First-principles data

r²SCAN predicts that Ti6IrGa2 (P-62m, No. 189) has a cell volume (Z = 1) of 147.6 Å³.

r²SCAN+D3(BJ) predicts that InGaSSe (Cm, No. 8) has a unit cell volume of 611.6 Å³ and a number of formula units Z of 6.

vdW-DF2 predicts that InGa3As2Sb2 (R3m, No. 160) has a volume of the conventional unit cell (hexagonal axes) of 750.1 Å³ and a number of formula units Z of 3.

r²SCAN+rVV10 predicts that Na2Cu2UTe4 (C2/m, No. 12) has a unit-cell volume of 484.0 Å³ and a number of formula units Z of 2.

GGA-PBEsol predicts that Sc2InSe (R-3m, No. 166) has a volume of the conventional unit cell (hexagonal axes) of 259.9 Å³, a number of atoms in the cell of 12 and a volume per atom of 21.66 Å³.

GGA-PBEsol predicts that VCuAu2 (I-4m2) (remark: not the ground state) has a conventional cell volume (8 atoms) of 119.2 Å³ and a volume per atom of 14.91 Å³.

r²SCAN predicts that ScZr4S8 (R-3m) has a volume of the unit cell (hexagonal axes) of 832.7 Å³ and a number of atoms in the cell of 39.

optB88-vdW gives NiPtSi4 (P21212) a volume of the conventional unit cell of 183.6 Å³, a number of atoms in the cell of 12 and a volume per atom of 15.30 Å³.

r²SCAN predicts that Ti2FeN (P63/mmc, No. 194) (remark: doubtful) has a cell volume V of 96.51 Å³, a number of formula units Z of 2 and a volume per atom of 12.06 Å³.

r²SCAN+rVV10 gives Li2SiTeO6 (P-31c, No. 163) a volume of the conventional unit cell (Z = 2) of 193.0 Å³ and a volume per atom of 9.650 Å³.

GGA-PBEsol gives rock-salt KCl (Fm-3m, No. 225) a cell volume of 241.0 Å³ and a number of atoms in the cell of 8.

PET-OMat-S (machine-learned potential) gives AgCu4PdSn2 (Pmm2, No. 25) a unit-cell volume (8 atoms) of 124.8 Å³.

r²SCAN+rVV10 predicts that Zn2TeS (I-42d) has a unit cell volume (16 atoms) of 373.9 Å³.

r²SCAN+rVV10 predicts that LaYC (P3m1, No. 156) has a unit cell volume of 75.78 Å³ and a number of atoms in the cell of 3.

SOGGA gives YInSe2 (R-3m) a volume of the conventional unit cell (hexagonal axes) of 319.9 Å³, a number of formula units Z of 3 and a volume per atom of 26.66 Å³.

GGA-PBEsol gives B2 PtAl (Pm-3m) a unit-cell volume (2 atoms) of 28.65 Å³ and a volume per atom of 14.33 Å³.